r2SCAN gives Mg3AgAu (space group C2/m) a real part of the dielectric function at 633 nm of -25 and an optical dielectric constant (imaginary part, 633 nm) of 17. r2SCAN+rVV10 gives Ba4SrS5 (space group Immm) a 1D u_rms(Ba) at 0 K of 0.039 Å, a 1D u_rms(Sr) at 0 K of 0.045 Å and a 1D u_rms(S) at 0 K of 0.056 Å.